At the rVV10 level, C₆H₆Br₂As₂O (P1̄, No. 2) shows a cell volume (34 atoms) of 501.9 Å³ and a volume per atom of 14.76 Å³.
At the PBE level, Al₃SbP₂ (Cc, No. 9) shows a cell volume of 565.5 Å³ and a number of atoms in the cell of 24.
According to rVV10, V₃NbSe₈ (Imm2, No. 44) has a cell volume (Z = 2) of 519.6 Å³.
At the PBE level, B2 AgMg shows a cell volume (Z = 1) of 37.10 Å³.
According to r2SCAN+rVV10, TaLi₃Te₄ (P4̄3m, No. 215) has a cell volume of 277.1 Å³, a number of formula units Z of 1 and a volume per atom of 34.64 Å³.
At the r2SCAN level, Mo₃C₂H (P6₃/mmc, No. 194) shows a cell volume of 118.0 Å³, a number of atoms in the cell of 12 and a volume per atom of 9.830 Å³.
According to r2SCAN+U, tristrontium tungstate (Sr₃WO₆) (Cmce, No. 64) has a cell volume of 2331 Å³ and a number of atoms in the cell of 160.
According to PBEsol, MgGeP2 (I-42d) has a cell volume of 350.7 Å³, a number of formula units Z of 4 and a volume per atom of 21.92 Å³.